Computed values

Crystal	Symmetry	System	Method	Remark	Theoretical band-gap energy [eV]	experimental value
cubic Cd2Sb2O7	Fd-3m, No. 227	-	HSE06@PBE	-	2.13	-
hexagonal Rb2Se2	P-62m, No. 189	-	HSE06	-	1.87	-
rhombohedral K4PtPd	R-3m, No. 166	-	HSE06@PBE	-	1.13	-
ScAlGaN3	P3m1	-	SCAN	-	1.79	-
trigonal As2S3	P31m, No. 157	-	HSE06	-	2.06	As2S3 (phase not stated): band gap 2.5 eV (single crystal, indirect, optical absorption)
monazite TbPO4	-	-	r2SCAN	4f levels left out	6.59	-
tetragonal LaOCl	P4/nmm, No. 129	at 3 GPa	PBEsol+D3	-	3.75	-
orthorhombic GeSi2	Imma, No. 74	-	HSE06@PBE	-	1.03	-
orthorhombic TlPbBr2Cl	Cmcm, No. 63	-	r2SCAN+rVV10	-	2.97	-
monoclinic AcGeO2N	P21, No. 4	-	HSE06	-	4.22	-
orthorhombic InAu3Se2	Pmmm, No. 47	-	HSEsol	-	0.00	-
cubic Lu4C3	I-43d, No. 220	-	HSE06	-	1.27	-